DFT results

Within rev-vdW-DF2, BaRhAl4Si2 (space group P4/mmm) is found to have an electronic density of states near the Fermi level (within about 0.2 eV) of 0.248 states/eV per atom.